First-principles data

compound	symmetry	theory	result
RbCaAs	P4/nmm	r²SCAN+rVV10	mean atoms-in-molecules (AIM) basin volume for Rb 33.1 Å³; mean atoms-in-molecules (AIM) basin volume for Ca 15.8 Å³; mean atoms-in-molecules (AIM) basin volume for As 54.2 Å³
NaTl3F6	Fm-3m	r2SCAN meta-GGA	mean atoms-in-molecules (AIM) basin volume for Na 7.5 Å³; mean atoms-in-molecules (AIM) basin volume for Tl 23.7 Å³; mean atoms-in-molecules (AIM) basin volume for F 15.0 Å³
Ba$_3$Co$_4$Ge$_4$	I$\bar{4}$3m	r2SCAN meta-GGA	mean atoms-in-molecules (AIM) basin volume for Ba 25.4 Å³; mean atoms-in-molecules (AIM) basin volume for Co 14.8 Å³; mean atoms-in-molecules (AIM) basin volume for Ge 24.7 Å³
TiMn$_2$Rh$_3$	P4/mmm	r2SCAN meta-GGA	mean atoms-in-molecules (AIM) basin volume for Ti 8.9 Å³; mean atoms-in-molecules (AIM) basin volume for Mn 10.9 Å³; mean atoms-in-molecules (AIM) basin volume for Rh 18.4 Å³
YbSrSi4N7	P63mc, no. 186	r2SCAN meta-GGA	mean atoms-in-molecules (AIM) basin volume for Sr 17.0 Å³; mean atoms-in-molecules (AIM) basin volume for Yb 11.9 Å³; mean atoms-in-molecules (AIM) basin volume for Si 3.3 Å³; mean atoms-in-molecules (AIM) basin volume for N 15.5 Å³
C$_{15}$H$_{15}$NO$_5$	P$\bar{1}$	r²SCAN+rVV10	mean atoms-in-molecules (AIM) basin volume for C 9.5 Å³; mean atoms-in-molecules (AIM) basin volume for H 4.7 Å³; mean atoms-in-molecules (AIM) basin volume for O 16.3 Å³; mean atoms-in-molecules (AIM) basin volume for N 13.1 Å³
Y$_{11}$Ta$_5$O$_{28}$	Pm	r2SCAN meta-GGA	mean atoms-in-molecules (AIM) basin volume for Y 12.4 Å³; mean atoms-in-molecules (AIM) basin volume for Ta 10.1 Å³; mean atoms-in-molecules (AIM) basin volume for O 13.7 Å³
Ba$_2$SeF$_2$	Fddd	r²SCAN+rVV10	mean atoms-in-molecules (AIM) basin volume for Ba 26.4 Å³; mean atoms-in-molecules (AIM) basin volume for Se 45.4 Å³; mean atoms-in-molecules (AIM) basin volume for F 15.7 Å³
ScAu$_6$Zn$_6$	Immm	r2SCAN meta-GGA	mean atoms-in-molecules (AIM) basin volume for Sc 11.4 Å³; mean atoms-in-molecules (AIM) basin volume for Au 21.7 Å³; mean atoms-in-molecules (AIM) basin volume for Zn 11.6 Å³
Zr$_3$Rh$_2$PdIn$_2$Al	Amm2	r2SCAN meta-GGA	mean atoms-in-molecules (AIM) basin volume for Zr 14.6 Å³; mean atoms-in-molecules (AIM) basin volume for Rh 24.4 Å³; mean atoms-in-molecules (AIM) basin volume for Pd 23.1 Å³; mean atoms-in-molecules (AIM) basin volume for In 20.6 Å³; mean atoms-in-molecules (AIM) basin volume for Al 9.5 Å³
Cr(BF4)2	C2/c	r²SCAN+U	mean atoms-in-molecules (AIM) basin volume for Cr 11.3 Å³; mean atoms-in-molecules (AIM) basin volume for B 1.0 Å³; mean atoms-in-molecules (AIM) basin volume for F 14.3 Å³
Zr2Nb4Ge3C3	C2/c	r2SCAN meta-GGA	mean atoms-in-molecules (AIM) basin volume for Zr 13.0 Å³; mean atoms-in-molecules (AIM) basin volume for Nb 13.4 Å³; mean atoms-in-molecules (AIM) basin volume for Ge 21.1 Å³; mean atoms-in-molecules (AIM) basin volume for C 12.3 Å³
lithium propionate	P2$_1$/c	r²SCAN+rVV10	mean atoms-in-molecules (AIM) basin volume for Li 3.0 Å³; mean atoms-in-molecules (AIM) basin volume for H 7.4 Å³; mean atoms-in-molecules (AIM) basin volume for C 7.9 Å³; mean atoms-in-molecules (AIM) basin volume for O 16.7 Å³
Pd$_8$Bi$_4$Se	Pmm2	r2SCAN meta-GGA	mean atoms-in-molecules (AIM) basin volume for Pd 17.9 Å³; mean atoms-in-molecules (AIM) basin volume for Bi 21.8 Å³; mean atoms-in-molecules (AIM) basin volume for Se 21.6 Å³
HfZr$_2$C$_3$	C2/m	r2SCAN meta-GGA	mean atoms-in-molecules (AIM) basin volume for Hf 11.3 Å³; mean atoms-in-molecules (AIM) basin volume for Zr 11.4 Å³; mean atoms-in-molecules (AIM) basin volume for C 14.4 Å³
MnY2C4	P-1, no. 2	r2SCAN meta-GGA	mean atoms-in-molecules (AIM) basin volume for Y 13.9 Å³; mean atoms-in-molecules (AIM) basin volume for Mn 11.8 Å³; mean atoms-in-molecules (AIM) basin volume for C 13.4 Å³
Pd7Zn	Fm-3m	r2SCAN meta-GGA	mean atoms-in-molecules (AIM) basin volume for Pd 15.2 Å³; mean atoms-in-molecules (AIM) basin volume for Zn 11.2 Å³
Lu2Fe3Si5	P4/mnc	r2SCAN meta-GGA	mean atoms-in-molecules (AIM) basin volume for Lu 13.4 Å³; mean atoms-in-molecules (AIM) basin volume for Fe 12.6 Å³; mean atoms-in-molecules (AIM) basin volume for Si 15.0 Å³
MgIr$_6$Si$_4$	P$\bar{6}$m2	r2SCAN meta-GGA	mean atoms-in-molecules (AIM) basin volume for Mg 6.0 Å³; mean atoms-in-molecules (AIM) basin volume for Ir 19.5 Å³; mean atoms-in-molecules (AIM) basin volume for Si 8.7 Å³
perovskite KCuF3	I4/mcm	r²SCAN+U	mean atoms-in-molecules (AIM) basin volume for K 17.8 Å³; mean atoms-in-molecules (AIM) basin volume for Cu 8.7 Å³; mean atoms-in-molecules (AIM) basin volume for F 13.4 Å³
Ba$_3$EuIr$_2$O$_9$	C2/c	r2SCAN meta-GGA	mean atoms-in-molecules (AIM) basin volume for Ba 23.1 Å³; mean atoms-in-molecules (AIM) basin volume for Eu 14.2 Å³; mean atoms-in-molecules (AIM) basin volume for Ir 11.2 Å³; mean atoms-in-molecules (AIM) basin volume for O 13.0 Å³
SrRuSn3	I4mm	r2SCAN meta-GGA	mean atoms-in-molecules (AIM) basin volume for Sr 20.4 Å³; mean atoms-in-molecules (AIM) basin volume for Ru 24.4 Å³; mean atoms-in-molecules (AIM) basin volume for Sn 28.2 Å³
Mg$_7$Ni$_2$Cu$_2$	C2/m	r2SCAN meta-GGA	mean atoms-in-molecules (AIM) basin volume for Mg 7.6 Å³; mean atoms-in-molecules (AIM) basin volume for Ni 29.9 Å³; mean atoms-in-molecules (AIM) basin volume for Cu 34.4 Å³
SrUO$_2$(TeO$_3$)$_2$	C2/m	r²SCAN+rVV10	mean atoms-in-molecules (AIM) basin volume for Sr 17.3 Å³; mean atoms-in-molecules (AIM) basin volume for U 14.6 Å³; mean atoms-in-molecules (AIM) basin volume for Te 18.4 Å³; mean atoms-in-molecules (AIM) basin volume for O 15.4 Å³
Ba$_2$AlSb$_2$	Ibam	r²SCAN+rVV10	mean atoms-in-molecules (AIM) basin volume for Ba 31.5 Å³; mean atoms-in-molecules (AIM) basin volume for Al 13.6 Å³; mean atoms-in-molecules (AIM) basin volume for Sb 52.1 Å³
InSn3I8	R-3m	r²SCAN+rVV10	mean atoms-in-molecules (AIM) basin volume for In 23.0 Å³; mean atoms-in-molecules (AIM) basin volume for Sn 25.0 Å³; mean atoms-in-molecules (AIM) basin volume for I 47.7 Å³
Mg4Ag2Au	R-3m	r2SCAN meta-GGA	mean atoms-in-molecules (AIM) basin volume for Mg 7.3 Å³; mean atoms-in-molecules (AIM) basin volume for Ag 37.6 Å³; mean atoms-in-molecules (AIM) basin volume for Au 32.9 Å³
W$_2$MoTe$_4$S$_2$	P3m1	r²SCAN+rVV10	mean atoms-in-molecules (AIM) basin volume for W 15.1 Å³; mean atoms-in-molecules (AIM) basin volume for Mo 15.5 Å³; mean atoms-in-molecules (AIM) basin volume for Te 29.2 Å³; mean atoms-in-molecules (AIM) basin volume for S 24.6 Å³
Ba$_5$As$_2$O$_2$	Fmmm	r²SCAN+rVV10	mean atoms-in-molecules (AIM) basin volume for Ba 29.8 Å³; mean atoms-in-molecules (AIM) basin volume for As 49.4 Å³; mean atoms-in-molecules (AIM) basin volume for O 19.6 Å³
Th$_2$CuSi$_3$	P$\bar{6}$m2	r2SCAN meta-GGA	mean atoms-in-molecules (AIM) basin volume for Th 22.6 Å³; mean atoms-in-molecules (AIM) basin volume for Cu 16.7 Å³; mean atoms-in-molecules (AIM) basin volume for Si 19.8 Å³
ordered Pd$_2$Ge$_{0.5}$Si$_{0.5}$	Pnma	r2SCAN meta-GGA	mean atoms-in-molecules (AIM) basin volume for Pd 16.0 Å³; mean atoms-in-molecules (AIM) basin volume for Ge 13.8 Å³; mean atoms-in-molecules (AIM) basin volume for Si 10.1 Å³
Pd$_2$PtAg$_9$	P4/mmm	r2SCAN meta-GGA	mean atoms-in-molecules (AIM) basin volume for Pd 17.3 Å³; mean atoms-in-molecules (AIM) basin volume for Pt 19.5 Å³; mean atoms-in-molecules (AIM) basin volume for Ag 16.1 Å³